Computed values

1. orthorhombic BeSiN2 [Pna21], temperature: 300: Boltzmann equation in PET-MAD, on a structure that the potential relaxed and DFT didn't mean lattice thermal conductivity at 300 K by the Boltzmann equation in a learned potential 126.50 W/(m K), lattice thermal conductivity in its best direction at 300 K by the Boltzmann equation in a learned potential 127.79 W/(m K), lattice thermal conductivity in its worst direction at 300 K by the Boltzmann equation in a learned potential 124.66 W/(m K), ratio of the best direction's lattice thermal conductivity to the worst's at 300 K by the Boltzmann equation in a learned potential 1.03, mean lattice thermal conductivity with one isotope of each element at 300 K by the Boltzmann equation in a learned potential 130.27 W/(m K), mean width of the phonons, as a share of their frequency, at 300 K by the Boltzmann equation in a learned potential 0.19 %
2. tetragonal Zn$_2$Ga$_2$SnAs$_4$Se [I-4m2, tetragonal], temperature: 300: Boltzmann equation in PET-MAD, on a structure that the potential relaxed and DFT didn't mean lattice thermal conductivity at 300 K by the Boltzmann equation in a learned potential 13.57 W/(m K), lattice thermal conductivity in its best direction at 300 K by the Boltzmann equation in a learned potential 15.60 W/(m K), lattice thermal conductivity in its worst direction at 300 K by the Boltzmann equation in a learned potential 9.50 W/(m K), ratio of the best direction's lattice thermal conductivity to the worst's at 300 K by the Boltzmann equation in a learned potential 1.64, mean lattice thermal conductivity with one isotope of each element at 300 K by the Boltzmann equation in a learned potential 14.01 W/(m K), mean width of the phonons, as a share of their frequency, at 300 K by the Boltzmann equation in a learned potential 0.84 %
3. orthorhombic Mg$_2$CdZnSb$_8$ [C222, orthorhombic], temperature: 300: Boltzmann equation in PET-MAD, on a structure that the potential relaxed and DFT didn't mean lattice thermal conductivity at 300 K by the Boltzmann equation in a learned potential 1.83 W/(m K), lattice thermal conductivity in its best direction at 300 K by the Boltzmann equation in a learned potential 2.09 W/(m K), lattice thermal conductivity in its worst direction at 300 K by the Boltzmann equation in a learned potential 1.42 W/(m K), ratio of the best direction's lattice thermal conductivity to the worst's at 300 K by the Boltzmann equation in a learned potential 1.47, mean lattice thermal conductivity with one isotope of each element at 300 K by the Boltzmann equation in a learned potential 1.85 W/(m K), mean width of the phonons, as a share of their frequency, at 300 K by the Boltzmann equation in a learned potential 1.54 %
4. orthorhombic BiRhTe [Pbca, orthorhombic], temperature: 300: Boltzmann equation in PET-MAD, on a structure that the potential relaxed and DFT didn't mean lattice thermal conductivity at 300 K by the Boltzmann equation in a learned potential 8.19 W/(m K), lattice thermal conductivity in its best direction at 300 K by the Boltzmann equation in a learned potential 8.87 W/(m K), lattice thermal conductivity in its worst direction at 300 K by the Boltzmann equation in a learned potential 7.08 W/(m K), ratio of the best direction's lattice thermal conductivity to the worst's at 300 K by the Boltzmann equation in a learned potential 1.25, mean lattice thermal conductivity with one isotope of each element at 300 K by the Boltzmann equation in a learned potential 8.27 W/(m K), mean width of the phonons, as a share of their frequency, at 300 K by the Boltzmann equation in a learned potential 0.45 %
5. GaAlP2 [R3m], temperature: 300, grain: 20: Boltzmann equation in PET-MAD, on a structure that the potential relaxed and DFT didn't mean lattice thermal conductivity at 300 K by the Boltzmann equation in a learned potential 51.65 W/(m K), lattice thermal conductivity in its best direction at 300 K by the Boltzmann equation in a learned potential 55.78 W/(m K), lattice thermal conductivity in its worst direction at 300 K by the Boltzmann equation in a learned potential 43.38 W/(m K), ratio of the best direction's lattice thermal conductivity to the worst's at 300 K by the Boltzmann equation in a learned potential 1.29, mean lattice thermal conductivity with one isotope of each element at 300 K by the Boltzmann equation in a learned potential 52.80 W/(m K), mean width of the phonons, as a share of their frequency, at 300 K by the Boltzmann equation in a learned potential 0.54 %
6. orthorhombic RbGeSbO$_5$ [Pna2$_1$, orthorhombic], temperature: 300: Boltzmann equation in PET-MAD, on a structure that the potential relaxed and DFT didn't mean lattice thermal conductivity at 300 K by the Boltzmann equation in a learned potential 1.66 W/(m K), mean lattice thermal conductivity with one isotope of each element at 300 K by the Boltzmann equation in a learned potential 1.67 W/(m K), mean width of the phonons, as a share of their frequency, at 300 K by the Boltzmann equation in a learned potential 1.80 %, share of the lattice thermal conductivity that is tunnelling between modes at 300 K by the Boltzmann equation in a learned potential 29.00 %, share of the heat-carrying phonons' scattering that is by four-phonon collisions at 300 K by the Boltzmann equation in a learned potential 8.0 %, free path beyond which half of the heat is carried at 300 K by the Boltzmann equation in a learned potential 25.0 nm
7. rhombohedral MgCO$_3$ [R-3c, rhombohedral], temperature: 300, grain: 20: Boltzmann equation in PET-OMat, on a structure that the potential relaxed and DFT didn't mean lattice thermal conductivity at 300 K by the Boltzmann equation in a learned potential 14.83 W/(m K), lattice thermal conductivity in its best direction at 300 K by the Boltzmann equation in a learned potential 14.90 W/(m K), lattice thermal conductivity in its worst direction at 300 K by the Boltzmann equation in a learned potential 14.79 W/(m K), ratio of the best direction's lattice thermal conductivity to the worst's at 300 K by the Boltzmann equation in a learned potential 1.01, mean lattice thermal conductivity with one isotope of each element at 300 K by the Boltzmann equation in a learned potential 15.20 W/(m K), mean width of the phonons, as a share of their frequency, at 300 K by the Boltzmann equation in a learned potential 1.10 % [expt.: thermal conductivity = 5.82 W/(m K) (magnesite, 298 K, natural)]
8. NaAg3Ni2O6 [C2/m], temperature: 300: Boltzmann equation in PET-MAD, on a structure that the potential relaxed and DFT didn't mean lattice thermal conductivity at 300 K by the Boltzmann equation in a learned potential 13.18 W/(m K), lattice thermal conductivity in its best direction at 300 K by the Boltzmann equation in a learned potential 18.73 W/(m K), lattice thermal conductivity in its worst direction at 300 K by the Boltzmann equation in a learned potential 10.14 W/(m K), ratio of the best direction's lattice thermal conductivity to the worst's at 300 K by the Boltzmann equation in a learned potential 1.85, mean lattice thermal conductivity with one isotope of each element at 300 K by the Boltzmann equation in a learned potential 13.38 W/(m K), mean width of the phonons, as a share of their frequency, at 300 K by the Boltzmann equation in a learned potential 1.21 %
9. Sr3Ni2O6 [R-3c], temperature: 300: Boltzmann equation in PET-OMat, on a structure that the potential relaxed and DFT didn't (remark: without scattering by spins) mean lattice thermal conductivity at 300 K by the Boltzmann equation in a learned potential 3.82 W/(m K), lattice thermal conductivity in its best direction at 300 K by the Boltzmann equation in a learned potential 4.27 W/(m K), lattice thermal conductivity in its worst direction at 300 K by the Boltzmann equation in a learned potential 3.59 W/(m K), ratio of the best direction's lattice thermal conductivity to the worst's at 300 K by the Boltzmann equation in a learned potential 1.19, mean lattice thermal conductivity with one isotope of each element at 300 K by the Boltzmann equation in a learned potential 3.83 W/(m K), lattice thermal conductivity along a at 300 K by the Boltzmann equation in a learned potential 3.59 W/(m K)
10. MgHfO2F2 [Cmmm], temperature: 300, grain: 20: Boltzmann equation in PET-MAD, on a structure that the potential relaxed and DFT didn't mean lattice thermal conductivity at 300 K by the Boltzmann equation in a learned potential 17.12 W/(m K), lattice thermal conductivity in its best direction at 300 K by the Boltzmann equation in a learned potential 24.52 W/(m K), lattice thermal conductivity in its worst direction at 300 K by the Boltzmann equation in a learned potential 11.06 W/(m K), ratio of the best direction's lattice thermal conductivity to the worst's at 300 K by the Boltzmann equation in a learned potential 2.22, mean lattice thermal conductivity with one isotope of each element at 300 K by the Boltzmann equation in a learned potential 17.29 W/(m K), mean width of the phonons, as a share of their frequency, at 300 K by the Boltzmann equation in a learned potential 1.50 %
11. tetragonal ZnGa$_2$Te$_4$ [I-4, tetragonal], temperature: 300: Boltzmann equation in PET-MAD, on a structure that the potential relaxed and DFT didn't mean lattice thermal conductivity at 300 K by the Boltzmann equation in a learned potential 6.11 W/(m K), lattice thermal conductivity in its best direction at 300 K by the Boltzmann equation in a learned potential 6.64 W/(m K), lattice thermal conductivity in its worst direction at 300 K by the Boltzmann equation in a learned potential 5.85 W/(m K), ratio of the best direction's lattice thermal conductivity to the worst's at 300 K by the Boltzmann equation in a learned potential 1.14, mean lattice thermal conductivity with one isotope of each element at 300 K by the Boltzmann equation in a learned potential 6.29 W/(m K), mean width of the phonons, as a share of their frequency, at 300 K by the Boltzmann equation in a learned potential 0.74 %
12. monoclinic Pd$_3$SnO$_8$ [P2$_1$/c, monoclinic], temperature: 300: Boltzmann equation in PET-MAD, on a structure that the potential relaxed and DFT didn't mean lattice thermal conductivity at 300 K by the Boltzmann equation in a learned potential 16.79 W/(m K), lattice thermal conductivity in its best direction at 300 K by the Boltzmann equation in a learned potential 19.10 W/(m K), lattice thermal conductivity in its worst direction at 300 K by the Boltzmann equation in a learned potential 14.04 W/(m K), ratio of the best direction's lattice thermal conductivity to the worst's at 300 K by the Boltzmann equation in a learned potential 1.36, mean lattice thermal conductivity with one isotope of each element at 300 K by the Boltzmann equation in a learned potential 17.13 W/(m K), mean width of the phonons, as a share of their frequency, at 300 K by the Boltzmann equation in a learned potential 0.77 %